Computed values

Calculations on Rb2HPO4·2H2O (space group No. 14) with r²SCAN yield a frequency of the highest polar LO mode of 3409 cm-1.
With r2SCAN and HSE06, we obtain for RbFe2S3 (space group Cmcm) a frequency of the highest polar LO mode of 415 cm-1.
With r2SCAN+rVV10 and PBEsol+U, we obtain for Sr2MnAs2 (space group No. 72) a frequency of the highest polar LO mode of 237 cm-1.
Calculations on Cs2Pt3US6 (space group Fmmm) with r2SCAN+rVV10 and PBEsol+U yield a frequency of the highest polar LO mode of 346 cm-1.
With r²SCAN, we obtain for Cu4TiS4 (space group No. 121) a frequency of the highest polar LO mode of 455 cm-1.
With r²SCAN, we obtain for K3La(AsO4)2 (space group P21) a frequency of the highest polar LO mode of 893 cm-1.
With r2SCAN+U and HSE06, we obtain for CoV5O12 (space group No. 1) a frequency of the highest polar LO mode of 963 cm-1.
With r²SCAN, we obtain for BaSi6ON8 (space group No. 44) a frequency of the highest polar LO mode of 1238 cm-1.